* BaBi2Ru8O24 in Cm, scheme: MBD-FI, parts: layers: HSE06 without dispersion (on r2SCAN+rVV10's structures) exfoliation energy E_exf at the HSE06 level with no vdW term -5.0 meV/Å²